DFT results

| Crystal | Space group | Functional | Remark | Result |
|---|---|---|---|---|
| Fe₂Rh₈Zn₂SnPb₃ | I4/mmm, tetragonal | PBEsol | another spin order may be lower | total magnetic moment per formula unit 7.88 μB |
| TaMoCo5Ni | P4/mmm | r2SCAN | another spin order may be lower | magnetic moment per formula unit 1.86 μB |
| LaCuGa | Pnma, orthorhombic | PBEsol | - | net moment per formula unit 0.00 μB |
| Lu2HgF6 | Fm-3m | r2SCAN | - | net magnetic moment 0.00 μB/formula unit |